{"formula": "Fe9Li10O19", "sg": "C2/m, #12", "xc": "r2SCAN+U", "volume of the unit cell (Z = 2) [Å³]": 676.4}
{"formula": "Lu4AuTa11O36", "sg": "P-1", "xc": "r2SCAN", "unit cell volume (52 atoms) [Å³]": 629.2}